Simulation summary

## Al2PdNi3Ti2 (P-4m2)
r2SCAN meta-GGA results
per-atom electron population of the occupied Al(3p) states: 2.7
centroid of the occupied Al 3p PDOS (EF = 0): -3.55 eV

## Al4Ga2PNAs4 (Cm), [001], [010] shear strain component = +4.5%
HSE06 hybrid DFT results
remark: without LO-TO splitting
ω_max(Γ): 622 cm^-1

## ScGeF7 (P21/m)
r2SCAN meta-GGA results
electron effective mass m*: 2.40 mₑ

## Fe4RuMn5 (P4/mmm)
SevenNet-l3i5 (machine-learned potential) results
remark: doubtful: it relaxed to a cell whose proportions differ from the given one's by over 8%
V/N: 11.2 Å³/atom